[a learned potential, harmonic, on a structure that the potential relaxed and DFT didn't] CsW2(NO2)F14 (No. 2): ratio of the lowest phonon gap's upper edge to its lower (1 if there is no gap) by a learned potential = 1.11, zero-point energy by a learned potential = 67.4 meV per atom, vibrational entropy at 298 K by a learned potential = 552 J/(mol K)
[a learned potential, harmonic, on a structure that the potential relaxed and DFT didn't] LiAlTe2 (No. 122): ratio of the lowest phonon gap's upper edge to its lower (1 if there is no gap) by a learned potential = 1.12, zero-point energy by a learned potential = 37.3 meV per atom, vibrational entropy at 298 K by a learned potential = 136.0 J/(mol K)
[PET-MAD, harmonic, on a structure that the potential relaxed and DFT didn't] Bi2GeSe5 (No. 14): ratio of the lowest phonon gap's upper edge to its lower (1 if there is no gap) by a learned potential = 1.08, zero-point energy by a learned potential = 22.0 meV per atom, vibrational entropy at 298 K by a learned potential = 356.0 J/(mol K)
[PET-MAD, harmonic, on a structure that the potential relaxed and DFT didn't] Ta2ON2 (No. 31): ratio of the lowest phonon gap's upper edge to its lower (1 if there is no gap) by a learned potential = 1.07, zero-point energy by a learned potential = 68.5 meV per atom, vibrational entropy at 298 K by a learned potential = 96.5 J/(mol K)
[a learned potential, harmonic, on a structure that the potential relaxed and DFT didn't] K2CdGeS4 (No. 121): ratio of the lowest phonon gap's upper edge to its lower (1 if there is no gap) by a learned potential = 1.16, zero-point energy by a learned potential = 35.0 meV per atom, vibrational entropy at 298 K by a learned potential = 265.6 J/(mol K)
[a learned potential, harmonic, on a structure that the potential relaxed and DFT didn't] LiMgBi (No. 216): ratio of the lowest phonon gap's upper edge to its lower (1 if there is no gap) by a learned potential = 1.97, zero-point energy by a learned potential = 33.2 meV per atom, vibrational entropy at 298 K by a learned potential = 102.6 J/(mol K)
[a learned potential, harmonic, on a structure that the potential relaxed and DFT didn't] Ca9FeO10 (No. 12), element: Fe: ratio of the lowest phonon gap's upper edge to its lower (1 if there is no gap) by a learned potential = 1, zero-point energy by a learned potential = 56.0 meV per atom, vibrational entropy at 298 K by a learned potential = 394 J/(mol K), mean frequency of Fe's vibrations by a learned potential = 160 cm⁻¹, root-mean-square displacement of Fe along one axis at 298 K by a learned potential = 0.084 Å
[PET-OMat, harmonic, on a structure that the potential relaxed and DFT didn't] CuInO(AsO4) (No. 62): ratio of the lowest phonon gap's upper edge to its lower (1 if there is no gap) by a learned potential = 1.03, zero-point energy by a learned potential = 63.9 meV per atom, vibrational entropy at 298 K by a learned potential = 180.0 J/(mol K)
[a learned potential, harmonic, on a structure that the potential relaxed and DFT didn't] Y7CdIn8Te16 (No. 166), element: Cd: ratio of the lowest phonon gap's upper edge to its lower (1 if there is no gap) by a learned potential = 1, zero-point energy by a learned potential = 17.0 meV per atom, vibrational entropy at 298 K by a learned potential = 1546 J/(mol K), mean frequency of Cd's vibrations by a learned potential = 62 cm⁻¹, root-mean-square displacement of Cd along one axis at 298 K by a learned potential = 0.176 Å
[PET-MAD, harmonic, on a structure that the potential relaxed and DFT didn't] Ti2SnO6 (P21/c): ratio of the lowest phonon gap's upper edge to its lower (1 if there is no gap) by a learned potential = 1, zero-point energy by a learned potential = 70.7 meV per atom, vibrational entropy at 298 K by a learned potential = 153.9 J/(mol K)
[a learned potential, harmonic, on a structure that the potential relaxed and DFT didn't] Mg31TlGe16 (No. 217), element: Tl: ratio of the lowest phonon gap's upper edge to its lower (1 if there is no gap) by a learned potential = 1, zero-point energy by a learned potential = 35.0 meV per atom, vibrational entropy at 298 K by a learned potential = 1445 J/(mol K), mean frequency of Tl's vibrations by a learned potential = 71 cm⁻¹, root-mean-square displacement of Tl along one axis at 298 K by a learned potential = 0.101 Å
[PET-MAD, harmonic, on a structure that the potential relaxed and DFT didn't] Hf2GeN4 (No. 122): ratio of the lowest phonon gap's upper edge to its lower (1 if there is no gap) by a learned potential = 1.06, zero-point energy by a learned potential = 74.3 meV per atom, vibrational entropy at 298 K by a learned potential = 131.6 J/(mol K)
[PET-MAD, harmonic, on a structure that the potential relaxed and DFT didn't] Ga2Te (No. 12): ratio of the lowest phonon gap's upper edge to its lower (1 if there is no gap) by a learned potential = 1.03, zero-point energy by a learned potential = 24.9 meV per atom, vibrational entropy at 298 K by a learned potential = 122.4 J/(mol K)
[a learned potential, harmonic, on a structure that the potential relaxed and DFT didn't] NaBeAsO4 (No. 82): ratio of the lowest phonon gap's upper edge to its lower (1 if there is no gap) by a learned potential = 1.3, zero-point energy by a learned potential = 86.0 meV per atom, vibrational entropy at 298 K by a learned potential = 116.9 J/(mol K)
[a learned potential, harmonic, on a structure that the potential relaxed and DFT didn't] BaSiBi2 (No. 4): ratio of the lowest phonon gap's upper edge to its lower (1 if there is no gap) by a learned potential = 1, zero-point energy by a learned potential = 24.7 meV per atom, vibrational entropy at 298 K by a learned potential = 186.4 J/(mol K)
[PET-MAD, harmonic, on a structure that the potential relaxed and DFT didn't] Sn2SiO4 (No. 13): ratio of the lowest phonon gap's upper edge to its lower (1 if there is no gap) by a learned potential = 1.23, zero-point energy by a learned potential = 68.2 meV per atom, vibrational entropy at 298 K by a learned potential = 154.7 J/(mol K)
[a learned potential, harmonic, on a structure that the potential relaxed and DFT didn't] YCdGa3 (I-4m2), element: Y: ratio of the lowest phonon gap's upper edge to its lower (1 if there is no gap) by a learned potential = 1.33, zero-point energy by a learned potential = 23.3 meV per atom, vibrational entropy at 298 K by a learned potential = 206.0 J/(mol K), mean frequency of Y's vibrations by a learned potential = 100 cm⁻¹, root-mean-square displacement of Y along one axis at 298 K by a learned potential = 0.116 Å
[PET-MAD, harmonic, on a structure that the potential relaxed and DFT didn't] BiSc2O5 (P21/c): ratio of the lowest phonon gap's upper edge to its lower (1 if there is no gap) by a learned potential = 1, zero-point energy by a learned potential = 62.0 meV per atom, vibrational entropy at 298 K by a learned potential = 160.0 J/(mol K)
[PET-MAD, harmonic, on a structure that the potential relaxed and DFT didn't] Sc2SnTe5 (No. 8): ratio of the lowest phonon gap's upper edge to its lower (1 if there is no gap) by a learned potential = 1, zero-point energy by a learned potential = 20.8 meV per atom, vibrational entropy at 298 K by a learned potential = 352.0 J/(mol K)
[PET-MAD, harmonic, on a structure that the potential relaxed and DFT didn't] InWN3 (No. 12): ratio of the lowest phonon gap's upper edge to its lower (1 if there is no gap) by a learned potential = 1.13, zero-point energy by a learned potential = 69.8 meV per atom, vibrational entropy at 298 K by a learned potential = 105.0 J/(mol K)
[a learned potential, harmonic, on a structure that the potential relaxed and DFT didn't] Ca2AgTaO6 (P21/m): ratio of the lowest phonon gap's upper edge to its lower (1 if there is no gap) by a learned potential = 1.09, zero-point energy by a learned potential = 63.3 meV per atom, vibrational entropy at 298 K by a learned potential = 204 J/(mol K)
[a learned potential, harmonic, on a structure that the potential relaxed and DFT didn't] NiAs-type PdSb: ratio of the lowest phonon gap's upper edge to its lower (1 if there is no gap) by a learned potential = 1, zero-point energy by a learned potential = 22.8 meV per atom, vibrational entropy at 298 K by a learned potential = 81.6 J/(mol K)
[a learned potential, harmonic, on a structure that the potential relaxed and DFT didn't] WSi15C16 (No. 8), element: W: ratio of the lowest phonon gap's upper edge to its lower (1 if there is no gap) by a learned potential = 1.14, zero-point energy by a learned potential = 108.5 meV per atom, vibrational entropy at 298 K by a learned potential = 294 J/(mol K), mean frequency of W's vibrations by a learned potential = 145 cm⁻¹, root-mean-square displacement of W along one axis at 298 K by a learned potential = 0.057 Å
[PET-MAD, harmonic, on a structure that the potential relaxed and DFT didn't] Zn2ZrO4 (No. 7): ratio of the lowest phonon gap's upper edge to its lower (1 if there is no gap) by a learned potential = 1, zero-point energy by a learned potential = 63.7 meV per atom, vibrational entropy at 298 K by a learned potential = 139.3 J/(mol K)
[PET-MAD, harmonic, on a structure that the potential relaxed and DFT didn't] Sr2LaGaS5 (No. 14): ratio of the lowest phonon gap's upper edge to its lower (1 if there is no gap) by a learned potential = 1.46, zero-point energy by a learned potential = 31.4 meV per atom, vibrational entropy at 298 K by a learned potential = 322.2 J/(mol K)
[PET-MAD, harmonic, on a structure that the potential relaxed and DFT didn't] Lu2MoO5 (No. 12): ratio of the lowest phonon gap's upper edge to its lower (1 if there is no gap) by a learned potential = 1.06, zero-point energy by a learned potential = 60.1 meV per atom, vibrational entropy at 298 K by a learned potential = 168.0 J/(mol K)
[PET-MAD, harmonic, on a structure that the potential relaxed and DFT didn't] MgPNS2 (No. 110): ratio of the lowest phonon gap's upper edge to its lower (1 if there is no gap) by a learned potential = 1.04, zero-point energy by a learned potential = 68.3 meV per atom, vibrational entropy at 298 K by a learned potential = 104.0 J/(mol K)
[PET-MAD, harmonic, on a structure that the potential relaxed and DFT didn't] Pd3SnO5 (No. 10): ratio of the lowest phonon gap's upper edge to its lower (1 if there is no gap) by a learned potential = 1.01, zero-point energy by a learned potential = 66.2 meV per atom, vibrational entropy at 298 K by a learned potential = 178.2 J/(mol K)
[a learned potential, harmonic, on a structure that the potential relaxed and DFT didn't] As2O5 (C2/c): ratio of the lowest phonon gap's upper edge to its lower (1 if there is no gap) by a learned potential = 1.15, zero-point energy by a learned potential = 87.3 meV per atom, vibrational entropy at 298 K by a learned potential = 102.2 J/(mol K) [expt.: As2O5 (P212121): standard entropy 105.06 J/(mol K) (298.15 K)]
[PET-MAD, harmonic, on a structure that the potential relaxed and DFT didn't] Sr2YBiSe5 (No. 12): ratio of the lowest phonon gap's upper edge to its lower (1 if there is no gap) by a learned potential = 1, zero-point energy by a learned potential = 21.5 meV per atom, vibrational entropy at 298 K by a learned potential = 378.9 J/(mol K)
[a learned potential, harmonic, on a structure that the potential relaxed and DFT didn't] Dy3Ga5O12 (No. 230): ratio of the lowest phonon gap's upper edge to its lower (1 if there is no gap) by a learned potential = 1.05, zero-point energy by a learned potential = 67.6 meV per atom, vibrational entropy at 298 K by a learned potential = 376 J/(mol K)
[a learned potential, harmonic, on a structure that the potential relaxed and DFT didn't] TaP (No. 187): ratio of the lowest phonon gap's upper edge to its lower (1 if there is no gap) by a learned potential = 1.59, zero-point energy by a learned potential = 48.2 meV per atom, vibrational entropy at 298 K by a learned potential = 48.6 J/(mol K)